DFT results

compound; space group; case; functional; average DOS within approximately ±0.4 eV of the Fermi level [states/eV per atom]
TaNb₃W₂C₃; #156; neutral V_W (site 2 of 2), 36-atom cell; HSE12; 0.285